DFT results

With PET-OMat-S (machine-learned potential), we obtain for cubic BaZrO3 [Pm-3m] a unit cell volume (5 atoms) of 75.95 Å³.